Computed values

| compound | space group | functional | net magnetization [μB per atom] |
|---|---|---|---|
| Rb2PtH3Br3 | P31m | r²SCAN+rVV10 | 0.0 |